DFT results

Compound  Symmetry  System  Method  Mean atomic volume [Å^3/atom]
Ba$_{2}$SrGaO  #123  -  vdW-DF3-opt1  29.4
CrRh2Sn  I4/mmm  -2% uniaxial strain along [110]  SevenNet-l3i5 (machine-learned potential)  15.3
MgInTeI  #160  -  r²SCAN+rVV10  36.6
KAgIn$_{2}$Se$_{4}$  #166  -  r²SCAN+rVV10  24.4
La$_{4}$SnTe$_{3}$  #221  -  r²SCAN+rVV10  34.2
TiTaNb$_{2}$  #47  -  MS-PBEl  17.6
Fe$_{2}$PtPd  #123  -  r2SCAN  13.8
SrPbHfNbO$_{6}$  #129  -  PBEsol  13.4
HfAuAg  #107  -  PET-OMat-S (machine-learned potential)  18.7
MgPbBeSnTe4  P2/m  -  r2SCAN  28.0
Sr$_{5}$SnSe$_{6}$  #12  -  r²SCAN+rVV10  30.0
Li$_{2}$CdSnBr$_{6}$  #146  -  PET-OMat-S (machine-learned potential)  28.5